When FeScF6 (space group R-3) is calculated with GW (G₀W₀@r²SCAN), the calculated lowest direct bandgap is 6.61 eV, the calculated SOC-corrected band gap is 6.56 eV, the VBM quasiparticle weight Z is 0.76 and the Z factor at the conduction band edge is 0.69.
When CeOF (space group P4/nmm) is calculated with HSE06, the calculated lowest direct bandgap is 3.91 eV.
We ran HSE06 on CaLa3AlS7 (space group P63) and found that its calculated lowest direct bandgap is 3.66 eV, its calculated SOC-corrected band gap is 3.38 eV, its volumetric mass density is 4.09 g/cc and its energy above the lowest-energy combination of other phases is 60 meV/atom.
When SrGd2O4 (space group Pnma) is calculated with HSE06, the calculated lowest direct bandgap is 5.10 eV, the calculated SOC-corrected band gap is 5.07 eV, the volumetric mass density is 7.28 g/cc and the energy above the lowest-energy combination of other phases is 15 meV/atom.
When SrSn2Br6·5H2O (space group C2/c) is calculated with HSE06, the calculated lowest direct bandgap is 4.07 eV, the calculated SOC-corrected band gap is 3.97 eV and the calculated Eg^dir (with SOC) is 3.99 eV.
When Mg2MnF6 (space group P-31m) is calculated with HSE06, the calculated lowest direct bandgap is 6.19 eV.
When BaCd2(PO4)2 (space group R-3) is calculated with r2SCAN, the calculated lowest direct bandgap is 3.33 eV.
When Ca2PbSe3 (space group Immm) is calculated with HSE06, the calculated lowest direct bandgap is 2.53 eV, the calculated SOC-corrected band gap is 2.00 eV and the calculated Eg^dir (with SOC) is 2.00 eV.
Experiment gives BiVO4 (Pbcn) a density of 6.57 g/cm³ (pucherite). When BiVO4 (space group Pbcn) is calculated with HSE06, the calculated lowest direct bandgap is 3.92 eV, the volumetric mass density is 6.67 g/cc and the energy above the lowest-energy combination of other phases is 19 meV/atom.
When NaLi2Sb (space group Fm-3m) is calculated with HSE06, the calculated lowest direct bandgap is 2.49 eV and the calculated SOC-corrected band gap is 1.02 eV.
When TlYP2Se6 (space group P21) is calculated with HSE06, the calculated lowest direct bandgap is 2.34 eV, the calculated SOC-corrected band gap is 2.05 eV and the calculated Eg^dir (with SOC) is 2.29 eV.
We ran HSE06 on ScVF7 (space group Cmcm) and found that its calculated lowest direct bandgap is 3.66 eV.
When LaAgTe2 (space group P2/m) is calculated with HSE06, the calculated lowest direct bandgap is 1.82 eV, the calculated SOC-corrected band gap is 1.19 eV and the calculated Eg^dir (with SOC) is 1.64 eV.
We ran HSE06 on Na2FeTeO6 (space group R3) and found that its calculated lowest direct bandgap is 1.67 eV and its calculated SOC-corrected band gap is 1.55 eV.
We ran HSE06 on Ti(SO3)2 (space group P21/c) and found that its calculated lowest direct bandgap is 3.25 eV and its calculated SOC-corrected band gap is 3.23 eV.
When CaLaGaO4 (space group Pnma) is calculated with HSE06, the calculated lowest direct bandgap is 5.19 eV.